Compound; Symmetry; experiment; Method; Remark; Magnetic moment per atom [μB/atom]
PbBr3; No. 148; -; r2SCAN meta-GGA; -; 0.00
LiCaFeF6; No. 84; -; r2SCAN meta-GGA; the magnetic order is undecided; 0.56
Ba2BiSbO6; No. 12; -; r2SCAN meta-GGA; -; 0.00
Li4Zn2Fe3S7; C2; -; r2SCAN meta-GGA; -; 0.00
ScMg7; R-3m; -; r2SCAN meta-GGA; -; 0.00
MnP-type nickel monosilicide; -; -; DFT (PBE); -; 0.00
Nb3IrB4; Pmmm; -; DFT (PBE); -; 0.00
monocalcium silicate (CaSiO3); No. 63; -; r2SCAN meta-GGA; -; 0.00
RhGe2; No. 64; -; r2SCAN meta-GGA; -; 0.00
La2MgMnO6; No. 225; -; r²SCAN+U; -; 0.00
Ba3Mn2Ni4As6; No. 69; -; r2SCAN meta-GGA; -; 0.00
K2InAlF8; No. 1; -; r2SCAN meta-GGA; -; 0.00
dicesium telluride (Cs2Te); No. 136; -; r2SCAN meta-GGA; -; 0.00
cuprous tetrafluoroborate (CuBF4); No. 63; -; r2SCAN meta-GGA; -; 0.00
Ni3Ga; Pm-3m; "Ni3Ga (Pm-3m): saturation moment per atom = 0.122 μB (doped with 1 at.% Fe; printed per Fe atom, magnetization)"; DFT-LDA; -; 0.15
CsNa2TaSe4; I-42m; -; r²SCAN+rVV10; -; 0.00
TlI; R3m; -; r²SCAN+rVV10; -; 0.00
NaAcBi2Te; P4/nmm; -; r²SCAN+rVV10; -; 0.00
Na2Pb2O3; No. 155; -; r2SCAN meta-GGA; -; 0.00
K3CuGe4; No. 59; -; DFT (PBE); -; 0.00
Ti3SnB4; P-6m2; -; r2SCAN meta-GGA; -; 0.00
RaSbO3; No. 225; -; r²SCAN+rVV10; -; 0.00
KTi2F7; No. 5; -; r²SCAN+U; -; 0.00
In2PH4I3; No. 156; -; rev-vdW-DF2; -; 0.00
Zr6RuSn2; No. 174; -; r2SCAN meta-GGA; -; 0.00
Ac2O2Te; No. 139; -; r2SCAN meta-GGA; -; 0.00
Ba4Sb5Br2; No. 139; -; optB86b-vdW; -; 0.00
Gd2S3-type scandium(III) oxide; No. 62; -; r2SCAN meta-GGA; -; 0.00
YMgZn2; Fm-3m; -; r2SCAN meta-GGA; -; 0.00
LiHfSe2; No. 164; -; r²SCAN+rVV10; -; 0.00
PaOCl3; P42/mnm; -; r²SCAN+rVV10; -; 0.00
La2Re2I; P63/mmc; -; r²SCAN+rVV10; -; 0.00